| crystal | space group | functional | result |
|---|---|---|---|
| SnP | R3m | r²SCAN+D3(BJ) | conventional cell volume (hexagonal axes, Z = 6) 317.8 Å³ |
| Ge5Sn | I-4m2 | PET-OMAD-S (machine-learned potential) | cell volume (12 atoms) 296.0 Å³ |
| hafnium niobium nitride (HfNbN) | Pmn2_1 | DFT (r2SCAN) | conventional cell volume (6 atoms) 85.78 Å³ |
| Tc-Ag-Zn compound TcAg2Zn | P-31m | DFT (r2SCAN) | conventional cell volume 1124 Å³; number of formula units Z 18 |
| Ag2Ba9As2S7 | R3m | DFT (PBE) | volume of the unit cell (hexagonal axes, 60 atoms) 1909 Å³ |
| Sr2ZnO2(SeO4) | P1 | DFT (r2SCAN) | conventional cell volume (Z = 8) 1174 Å³ |
| CeIr2 | Fd-3m | hybrid DFT (HSE06) | volume of the unit cell 444.5 Å³; number of formula units Z 8 |
| alpha-nitrate of potash | Pnma | DFT (PBE) | cell volume (Z = 4) 340.0 Å³; volume per atom 17.00 Å³ |
| rubidium sodium zinc antimonide (RbNaZn2Sb2) | P-3m1 | DFT (PBEsol) | unit cell volume 170.2 Å³; number of atoms in the cell 6 |
| ThOS (thorium oxide sulfide) | P4/nmm | r²SCANh | conventional cell volume 106.7 Å³; number of formula units Z 2 |
| Ag3NO4 | P-43n | SevenNet-0 (machine-learned potential) | conventional cell volume 211.8 Å³; number of formula units Z 2 |
| Hf3Ta4C6Cl2 | P-3m1 | r²SCAN+rVV10 | cell volume 198.3 Å³; number of atoms in the cell 15 |
| Zr4Cr3N7 | C2/m | DFT (PBEsol) | conventional cell volume 296.8 Å³; number of atoms in the cell 28 |
| BeVO2(PO4) | P1 | DFT (r2SCAN) | unit cell volume 113.0 Å³; number of formula units Z 1; volume per atom 12.55 Å³ |
| Be(OH)2 (beryllium dihydroxide) | P4_12_12 | DFT (r2SCAN) | volume of the unit cell 134.6 Å³; number of formula units Z 4 |
| Pb2ZrSnO6 | P4mm | DFT-LDA | unit cell volume (Z = 1) 137.3 Å³; volume per atom 13.73 Å³ |